{"compound": "CaLa2VO6", "space_group": "P21/c", "method": "r2SCAN+U", "magnetic moment [μB per formula unit]": 1.0}
{"compound": "Y2B4C", "space_group": "Immm", "method": "r²SCAN", "magnetic moment [μB per formula unit]": 0.00}